Computed values

r2SCAN run on Ni5Cu3 (Cmmm, #65) finished: energy above the convex hull = 63 meV/atom, cohesive energy = 4.31 eV/atom, N(EF) = 0.77 per eV per atom, Sommerfeld parameter γ from the bare DOS at EF = 14.48 mJ/(mol K²), mass density = 9.30 g/cm³
r2SCAN+rVV10 run on Ba2SnBiP (P21/m, #11) finished: energy above the convex hull = 34 meV/atom, cohesive energy = 3.75 eV/atom, N(EF) = 0.05 per eV per atom, Sommerfeld parameter γ from the bare DOS at EF = 0.55 mJ/(mol K²), mass density = 5.52 g/cm³, formation energy with SOC = -0.946 eV/atom
PBEsol+DMFT run on MgTiZn (P4/nmm, #129), on the lattice of MgHfZn finished: Sommerfeld coefficient γ = 6.042 mJ/(mol K²)
PBEsol+DMFT run on VTi5C6 (C2/m), +1.5% biaxial strain in the (100) plane, other dimensions held finished: Sommerfeld coefficient γ = 8.33 mJ/(mol K²)
r2SCAN+rVV10 run on a-Ge–Sb–S (31 at.% Ge, 11 at.% Sb and 58 at.% S) (remark: a learned potential made the glass) finished: vibrational entropy at 300 K = 3.99 k_B per atom, zero-point energy per atom = 37.5 meV/atom
r2SCAN run on CaYAg6 (Pm-3, #200) finished: energy above the convex hull = 68 meV/atom, cohesive energy = 3.11 eV/atom, N(EF) = 0.59 per eV per atom, Sommerfeld parameter γ from the bare DOS at EF = 11.04 mJ/(mol K²), mass density = 7.96 g/cm³
r2SCAN+rVV10 run on amorphous Ge23Se77 (remark: a learned potential made the glass) finished: vibrational entropy at 300 K = 4.92 k_B per atom, zero-point energy per atom = 27.8 meV/atom
r2SCAN run on BaMg3GeN4 (Cm, #8) finished: constant-volume heat capacity at 50 K = 23.4 J/(mol K), constant-volume heat capacity at 100 K = 65.7 J/(mol K), constant-volume heat capacity at 200 K = 134.1 J/(mol K), constant-volume heat capacity at 298 K = 171.0 J/(mol K), constant-volume heat capacity at 600 K = 207.9 J/(mol K), constant-volume heat capacity at 1000 K = 218.7 J/(mol K)
PBEsol+DMFT run on Ru2Rh2Co (R3m, #160) finished: Sommerfeld coefficient γ = 26.435 mJ/(mol K²)
PBEsol+DMFT run on Sc5RhGa4 (P4/mmm, #123) finished: Sommerfeld coefficient γ = 10.56 mJ/(mol K²)
r2SCAN run on Ni2Pt (Pnma) finished: energy above the convex hull = 23 meV/atom, cohesive energy = 5.08 eV/atom, N(EF) = 0.69 per eV per atom, Sommerfeld parameter γ from the bare DOS at EF = 4.86 mJ/(mol K²), mass density = 13.84 g/cm³, formation energy with SOC = -0.076 eV/atom
PBEsol+DMFT run on MoWSi2C4 (P3m1) finished: Sommerfeld coefficient γ = 8.048 mJ/(mol K²)
r2SCAN, harmonic, at constant volume run on Bi2SiO5 (bismuth metasilicate) (Cmc21, #36) finished: molar heat capacity at constant volume at 298 K (harmonic, r²SCAN) = 150.4 J/(mol K)
r2SCAN run on MnCo2InN (P4/mmm, #123) finished: energy above the convex hull = 140 meV/atom, cohesive energy = 4.07 eV/atom, N(EF) = 0.44 per eV per atom, Sommerfeld parameter γ from the bare DOS at EF = 5.25 mJ/(mol K²), mass density = 8.49 g/cm³
r2SCAN run on Ba2Pt3O8 (R-3m, #166) finished: constant-volume heat capacity at 50 K = 52 J/(mol K), constant-volume heat capacity at 100 K = 109 J/(mol K), constant-volume heat capacity at 200 K = 198 J/(mol K), constant-volume heat capacity at 298 K = 250 J/(mol K), constant-volume heat capacity at 600 K = 302 J/(mol K), constant-volume heat capacity at 1000 K = 316 J/(mol K)
r2SCAN+rVV10 run on TaPtTe5 (Cmcm, #63) finished: energy above the convex hull = 0.0 meV/atom, cohesive energy = 4.24 eV/atom, N(EF) = 0.20 per eV per atom, Sommerfeld parameter γ from the bare DOS at EF = 3.29 mJ/(mol K²), mass density = 8.52 g/cm³, formation energy with SOC = -0.376 eV/atom